First-principles data

PBEsol gives tetragonal intermetallic CoAu4Ni2Cu (P4mm) a wavenumber of the lowest-lying optical phonon at the Brillouin zone centre (negative if imaginary) of 50.99 cm^-1.
HSE06 with spin–orbit coupling predicts that InAs0.0625P0.9375/In0.875Ga0.125As0.9375P0.0625 on InP(110) has a CBM of In0.875Ga0.125As0.9375P0.0625 relative to InAs0.0625P0.9375 of -0.342 eV, a VBM of InAs0.0625P0.9375 relative to In0.875Ga0.125As0.9375P0.0625 of -0.511 eV, a theoretical bandgap of InAs0.0625P0.9375 of 1.313 eV and a theoretical bandgap of In0.875Ga0.125As0.9375P0.0625 of 0.460 eV.
r2SCAN+rVV10 predicts that hexagonal NpHBr2 (P63/mmc) has a net spin moment of 0.00 μB per atom.
optB88-vdW gives monoclinic ordered In0.25Ga0.75As0.25Sb0.75 (Cm) (remark: doubtful: it includes the strain energy of another functional's geometry) a formation energy of 0.06 eV/atom.
r2SCAN predicts that Y2Rh3Ge5 (Ibam) has an elastic modulus c11 of 207 GPa, an elastic modulus c12 of 118 GPa, an elastic modulus c13 of 105 GPa, an elastic modulus c22 of 216 GPa, an elastic modulus c23 of 107 GPa and an elastic modulus c33 of 158 GPa.
r2SCAN predicts that BaCrPdAs2 (I-4m2) has a ρ of 6.57 g cm⁻³.
r2SCAN gives monoclinic Cu2ZrSe2S (C2/m) a formation energy of -0.94 eV/atom.
HSE06 predicts that TiMnTe4 (P-3m1) (at 1 GPa) has a N(E) within ~0.2 eV of EF of 0.402 states/eV per atom, a spin polarisation near the Fermi level of 71.25 % and a highest spin moment of any atom of 3.951 μ_B.
r2SCAN predicts that tetragonal ordered In0.5Al0.5P (P-4m2) ((100) in-plane biaxial strain of -3%) has a wavenumber of the lowest-lying optical phonon at the Brillouin zone centre (negative if imaginary) of 59.96 cm^-1.
LDA gives neutral interstitial Ir in monoclinic calcium iridium silicide (Ca3Ir2Si4) (C2/m) (27-atom supercell) a N(E) within ~0.4 eV of EF of 0.379 states/eV per atom.
r2SCAN gives hexagonal intermetallic Lu5In3 (P63/mcm) an unscreened plasma energy of the conduction electrons of 2.02 eV, a lowest unscreened intraband plasma energy over electric-field directions of 1.94 eV, a lowest volume plasmon energy Ep of 13.08 eV, a plasmonic quality factor −ε1/ε2 at 633 nm of 0.15, a solar absorptance of an opaque sample of 44 % and a T_lum (film thickness 10 nm) of 29 %.
PBEsol predicts that cubic intermetallic Mg3Ag (Pm-3m) has a ρ of 3.84 g cm⁻³, a ΔE vs. competing phases of 50 meV/atom and a Fermi-level density of states of 0.35 per eV per atom.
r2SCAN gives Ca4Ir2PdPtZn2 (Cm) a N(E) within ~0.4 eV of EF of 0.345 states/eV per atom, a highest phonon frequency at q = 0 for the cell used in the calculation of 235.6 cm^-1 and a ΔE_mix vs. Imm2 Ca2IrPdZn and Imm2 Ca2IrPtZn of 0.538 meV/atom.
r2SCAN+U and HSE06 gives Cu2CoB2O6 (P21/c) a position of the strongest infrared absorption band of 1139 cm^-1, an integrated intensity of the strongest infrared absorption band of 1650 km/mol, a total IR intensity of 8103 km/mol and a highest LO frequency of the IR-active modes of 1564 cm^-1.
r2SCAN predicts that beta-AgVO3 (Cm) has a bulk elastic modulus of 89 GPa.
r2SCAN gives tetragonal intermetallic Ni2Pt3Zn (P4/mmm) an abs(CQ) for Zn of 8.86 MHz and a highest pure quadrupole resonance frequency of zinc of 2.66 MHz.